## triclinic Ba₂Fe₃HO₂₂P₆ (space group P1̄, #2)
r2SCAN+U results
elastic modulus c44: 48.0 GPa
elastic modulus c55: 35.0 GPa
elastic modulus c66: 45.4 GPa
elastic modulus c14: 1.7 GPa
elastic modulus c15: -18.9 GPa
elastic modulus c16: -3.9 GPa

## MnPdO4 (space group P21/c)
r2SCAN+U results
elastic modulus c44: 142 GPa
elastic modulus c55: 112 GPa
elastic modulus c66: 182 GPa
elastic modulus c15: 35.9 GPa
elastic modulus c25: -29.3 GPa
elastic modulus c35: 15.6 GPa